CaY2Ge4O12 in Cmme by r2SCAN => volume of the conventional unit cell 1018 Å³, number of atoms in the cell 76, volume per atom 13.40 Å³
GeSiO4 in P21 by PBE => unit cell volume 193.4 Å³, number of formula units Z 2
Pb2TeS in Pmmm by HSE06 => unit cell volume 367.3 Å³, number of formula units Z 3
InAsS4 in I-4 by PET-OMAD-S+D3(BJ) (machine-learned potential) (remark: doubtful: it relaxed to a cell whose proportions differ from the given one's by over 8%) => cell volume 277.3 Å³, number of atoms in the cell 12, volume per atom 23.11 Å³
In2AlGa3N6 in P1 by GFN1-xTB (tight binding) => cell volume V 168.1 Å³, number of atoms in the cell 12
In2Ga2SSe3 in P3m1 by PET-MAD-S 1.6+D3(BJ) (machine-learned potential) => volume of the unit cell (8 atoms) 207.6 Å³
TiWAl6 in C2/m by optB88-vdW => unit cell volume 247.2 Å³, number of formula units Z 2
Mg6Pd2In in Immm by r2SCAN => unit-cell volume 729.4 Å³, number of formula units Z 4, volume per atom 20.26 Å³
ZrSnO4 in Cmmm by r2SCAN0 => unit cell volume (12 atoms) 147.1 Å³
Sb6TeSe3 in Pm by PET-MAD-S 1.6 (machine-learned potential) => unit cell volume 291.1 Å³, number of formula units Z 1
PbSCl in C2/m by r2SCAN+rVV10 => cell volume V 332.4 Å³, number of formula units Z 4, volume per atom 27.70 Å³
TaSi3C2Ge2 in P3m1 by PBE => unit-cell volume 120.9 Å³, number of atoms in the cell 8
Ba3SrCo2Pd2N2 in Fmmm by SG4 => volume of the conventional unit cell 854.6 Å³, number of formula units Z 4
Li4Sr3Ge2Sb2 in Immm by PBE => unit cell volume (Z = 2) 544.7 Å³, volume per atom 24.76 Å³
La4GeAsSe2 in P2/m by PBEsol => cell volume 226.6 Å³, number of atoms in the cell 8
MgAgF4 in P2_1/c by MS1 => unit cell volume (Z = 2) 151.5 Å³
MgGeP2 in I-42d by r2SCAN+D3(BJ)-ATM => unit cell volume (16 atoms) 348.8 Å³
CuZnAs in P6_3mc by r2SCAN => unit-cell volume 106.6 Å³, number of atoms in the cell 6
SiI3 in R-3 by r2SCAN+D4 => volume of the unit cell (hexagonal axes, Z = 6) 1019 Å³
Mg3ZnO4 in Pm-3m by LDA => unit cell volume 72.76 Å³, number of formula units Z 1
o-Zr3N4 by HSE06 => unit cell volume 343.3 Å³, number of atoms in the cell 28
Ni6Zn2N in Fm-3m by rev-vdW-DF2 => unit cell volume (36 atoms) 385.1 Å³, volume per atom 10.70 Å³
SnGeO2 in Cmc2_1 by rev-vdW-DF2 => cell volume 263.9 Å³, number of formula units Z 4
δ1-MoN by r2SCAN => unit cell volume 20.15 Å³, number of formula units Z 1
MgFeAlO4 in Imma by rigid-ion Morse (force field) (remark: not the ground state) => volume of the conventional unit cell (Z = 4) 268.4 Å³, volume per atom 9.587 Å³
ThSbO in C2/m by r2SCAN => unit-cell volume 263.4 Å³, number of atoms in the cell 12
La3InCrS7 in P1 by r2SCAN => conventional cell volume (Z = 2) 572.2 Å³
NaIO2F2 in Cmcm by PBE => volume of the unit cell (Z = 4) 401.3 Å³, volume per atom 16.72 Å³
HfNi4Cd in F-43m by HISS+SOC => conventional cell volume 313.0 Å³, number of formula units Z 4
Nb2Ta2S3Te3Se2 in P3m1 by rVV10 => volume of the conventional unit cell (12 atoms) 284.3 Å³
BaSi in Cmcm by SevenNet-l3i5 (machine-learned potential) => cell volume V 255.7 Å³, number of formula units Z 4
Ge3SiC2 in P3m1 by rVV10 => unit cell volume 96.77 Å³, number of atoms in the cell 6, volume per atom 16.13 Å³